Computed values

- Mg4BAsSe4 (space group No. 186): r²SCAN+rVV10 total magnetic moment per atom 0.0 Bohr magnetons per atom
- CrCsSO6 (space group No. 149), up-up-down magnetic order: GAM total magnetic moment per atom 0.0 Bohr magnetons per atom
- Ni13Sc2Ca3 (space group No. 166): PBE total magnetic moment per atom 0.1 Bohr magnetons per atom
- PtSc4Te (space group No. 62): r2SCAN total magnetic moment per atom 0.0 Bohr magnetons per atom
- InAgCuTm (space group No. 216): r2SCAN (remark: 4f moments left out) total magnetic moment per atom 0.0 Bohr magnetons per atom
- NO3Cl (space group P212121): r²SCAN+D4 total magnetic moment per atom 0.0 Bohr magnetons per atom
- PtPd14Mn (space group No. 38): r2SCAN total magnetic moment per atom 0.6 Bohr magnetons per atom
- AgPtW (space group No. 107): r2SCAN total magnetic moment per atom 0.0 Bohr magnetons per atom
- zircon-type CrCaO4: r²SCAN+U total magnetic moment per atom 0.0 Bohr magnetons per atom
- ordered Zr1.5Ti0.5As (space group No. 71): r2SCAN total magnetic moment per atom 0.0 Bohr magnetons per atom
- Cu3As2O8 (space group P-1), -2.25% uniaxial strain along [100]: r2SCAN (remark: not the ground state) total magnetic moment per atom 0.2 Bohr magnetons per atom
- SnFe2 (space group No. 62): r2SCAN total magnetic moment per atom 1.8 Bohr magnetons per atom
- NpCuAg2O6 (space group No. 12): r²SCAN+U total magnetic moment per atom 0.0 Bohr magnetons per atom
- Sn5Mn2Yb4 (space group No. 12): r2SCAN total magnetic moment per atom 0.0 Bohr magnetons per atom
- PuCs2Cl4 (space group No. 139): r²SCAN+U total magnetic moment per atom 0.9 Bohr magnetons per atom
- Au2Y7S2 (space group No. 44): r2SCAN total magnetic moment per atom 0.3 Bohr magnetons per atom